Simulation summary

We ran r²SCAN on Li3PSe3S (space group Cm, no. 8) and found that its unit-cell parameter a is 8.245 angstrom, its length of lattice vector b is 8.268 angstrom, its lattice parameter c is 6.582 angstrom, its crystal density is 3.012 g/cm3, its average nearest-neighbour interatomic distance is 2.266 angstrom and its β (conventional cell) is 128.0 °.